Calculated properties

| formula | space group | theory | result |
|---|---|---|---|
| ZrTi₂VGe₂ | P4mm, tetragonal | PBEsol | conventional cell volume 97.24 Å³; number of atoms in the cell 6 |
| La₂MgSnO₆ | P2₁/c, monoclinic | r2SCAN+rVV10 | conventional cell volume 257.0 Å³; number of formula units Z 2 |
| Cd2AlPN4 | Pmn21 | PET-OMat-S (machine-learned potential) | conventional cell volume (16 atoms) 198.5 Å³; volume per atom 12.40 Å³ |
| Na₂PuF₆ | Immm, orthorhombic | r2SCAN | conventional cell volume 243.9 Å³; number of formula units Z 2; volume per atom 13.55 Å³ |
| EuLuHgCd | I4̄m2, tetragonal | MACE-MPA-0 (machine-learned potential) | conventional cell volume (Z = 2) 216.4 Å³ |
| Ba4Sn2SO7 | C2/m | HSE06 | conventional cell volume (28 atoms) 509.5 Å³ |
| NbWTe₄ | Cm, monoclinic | r2SCAN+rVV10 | conventional cell volume 313.4 Å³; number of formula units Z 2 |
| LiLa₂ThS₅ | Cmc2₁, orthorhombic | r2SCAN | conventional cell volume 834.8 Å³; number of atoms in the cell 36 |
| delafossite LaCuO₂ | - | rev-vdW-DF2 | conventional cell volume (hexagonal axes) 221.2 Å³; number of atoms in the cell 12 |
| CdSnSb2 | I-42d | PBEsol | conventional cell volume 548.4 Å³; number of formula units Z 4; volume per atom 34.28 Å³ |
| MnPt₉Sn₂ | P4/mmm, tetragonal | r2SCAN | conventional cell volume 190.4 Å³; number of atoms in the cell 12 |
| Nb3AsP2 | Cm | PBEsol | conventional cell volume (Z = 4) 386.1 Å³ |
| Zr₄RuCu | P4/mmm, tetragonal | SevenNet-0 (machine-learned potential) | conventional cell volume 118.0 Å³; number of formula units Z 1 |
| Na₂Au | I4/mcm, tetragonal | LDA | conventional cell volume (12 atoms) 277.3 Å³ |
| LiY₃Al₂ | P3̄m1, trigonal | r2SCAN | conventional cell volume (12 atoms) 288.6 Å³; volume per atom 24.05 Å³ |
| Ca₂LaBiO₆ | R3̄, rhombohedral | AM05 | conventional cell volume (hexagonal axes) 473.5 Å³; number of atoms in the cell 30 |
| Mg5Se4Te | I-4m2 | r2SCAN | conventional cell volume 553.4 Å³; number of atoms in the cell 20 |
| Ni₃Sb | I4/mmm, tetragonal | HSE06 | conventional cell volume (Z = 2) 99.80 Å³ |
| TaMoCo2 | P21/m | MACE-MPA-0 (machine-learned potential) | conventional cell volume (8 atoms) 107.5 Å³; volume per atom 13.44 Å³ |
| sphalerite ZnSe | - | r2SCAN+D3(BJ) | conventional cell volume 179.0 Å³; number of atoms in the cell 8 |
| anatase HfO₂ | I4₁/amd, tetragonal | WC | conventional cell volume (12 atoms) 168.1 Å³ |
| Zn₃Se₂Te | Cc, monoclinic | HSE06 | conventional cell volume (Z = 4) 600.0 Å³ |
| simple hexagonal Sn | - | r2SCAN | conventional cell volume 27.45 Å³; number of atoms in the cell 1; volume per atom 27.45 Å³ |
| MgNi₄P₂ | P4₂/mnm, tetragonal | r2SCAN+rVV10 | conventional cell volume (14 atoms) 167.0 Å³; volume per atom 11.93 Å³ |